## Ca2VO3 (Immm)
HISS results
G_VRH: 93.03 GPa
modulus of elasticity (Hill average): 228.1 GPa
maximum atom-resolved spin moment: 2.461 Bohr magnetons
ν_H: 0.226
isotropic aggregate V_P: 8.076 km/s
shear sound speed (polycrystalline): 4.807 km/s

## ScMnSn (Pnma, No. 62)
PET-OMat-S (machine-learned potential) results
G_VRH: 30.26 GPa
modulus of elasticity (Hill average): 78.48 GPa
ν_H: 0.297
isotropic aggregate V_P: 4.178 km/s
shear sound speed (polycrystalline): 2.246 km/s
Θ_D (elastic): 274.3 K

## Ag2HgSiTe2Se2 (Pc, No. 7)
MACE-MPA-0 (machine-learned potential) results
G_VRH: 11.64 GPa
modulus of elasticity (Hill average): 31.58 GPa
maximum zone-centre phonon frequency ω_max of the modelled cell: 363.8 cm-1
alloy formation enthalpy from the Pmn21 parent compounds Ag2HgSiTe4 and Ag2HgSiSe4: 5.811 meV per atom
ν_H: 0.357
isotropic aggregate V_P: 2.955 km/s

## Cd2Mg4Se3Te3 (P3m1)
r2SCAN results
G_VRH: 15.14 GPa
modulus of elasticity (Hill average): 40.72 GPa
C11: 68.12 GPa
C12: 33.00 GPa
C13: 29.05 GPa

## RbAgSe (P6_3/mmc, No. 194)
PBEsol results
G_VRH: 17.46 GPa
modulus of elasticity (Hill average): 44.32 GPa
C11: 80.99 GPa
C12: 39.60 GPa
C13: 13.19 GPa
C33: 34.06 GPa

## Ni3Fe (P63/mmc)
PET-OMat-S (machine-learned potential) results
G_VRH: 89.94 GPa
modulus of elasticity (Hill average): 230.8 GPa
total energy with respect to the Pm-3m structure: 7.26 meV per atom
ν_H: 0.283
isotropic aggregate V_P: 5.827 km/s
shear sound speed (polycrystalline): 3.206 km/s

## V3Mn6AlGa2 (Immm, No. 71)
SevenNet-0 (machine-learned potential) results
G_VRH: 36.98 GPa
modulus of elasticity (Hill average): 103.1 GPa
maximum zone-centre phonon frequency ω_max of the modelled cell: 326.0 cm-1
alloy formation enthalpy from the Fm-3m parent compounds VMn2Ga and VMn2Al: -6.404 meV per atom
ν_H: 0.394
isotropic aggregate V_P: 5.374 km/s

## YZr2Ni2 (I4/mmm, No. 139)
MACE-MPA-0 (machine-learned potential) results
remark: doubtful: it relaxed to a cell whose proportions differ from the given one's by over 8%
G_VRH: 21.69 GPa
modulus of elasticity (Hill average): 60.34 GPa
C11: 106.8 GPa
C12: 82.77 GPa
C13: 83.52 GPa
C33: 118.2 GPa

## Tl2ZnSiTe4 (I-42m, No. 121)
PBEsol results
G_VRH: 15.14 GPa
modulus of elasticity (Hill average): 38.62 GPa
C11: 41.14 GPa
C12: 20.47 GPa
C13: 18.19 GPa
C33: 66.75 GPa

## Pt4NiCu4 (I4/mmm, No. 139)
EAM (force field) results
G_VRH: 48.47 GPa
modulus of elasticity (Hill average): 133.8 GPa
C11: 273.7 GPa
C12: 116.9 GPa
C13: 168.0 GPa
C33: 217.4 GPa

## ZnPbBiSb (Cc)
PET-MAD-S 1.6 (machine-learned potential) results
G_VRH: 17.41 GPa
modulus of elasticity (Hill average): 45.60 GPa
maximum zone-centre phonon frequency ω_max of the modelled cell: 205.4 cm-1
ν_H: 0.309
isotropic aggregate V_P: 2.940 km/s
shear sound speed (polycrystalline): 1.544 km/s

## YIr2Ge2 (P4/nmm, No. 129)
PET-OMat-S (machine-learned potential) results
G_VRH: 46.24 GPa
modulus of elasticity (Hill average): 126.5 GPa
C11: 210.5 GPa
C12: 128.9 GPa
C13: 130.6 GPa
C33: 235.6 GPa